Computed values

DFT (r2SCAN) gives trigonal Cu₂Ba₄S₃ (P3̄m1) a unit cell volume (9 atoms) of 273.4 Å³.
PET-OMAD-S (machine-learned potential) gives trigonal Ga₄Sb₃As (P3m1) a unit cell volume of 216.3 Å³, a number of atoms in the cell of 8 and a volume per atom of 27.03 Å³.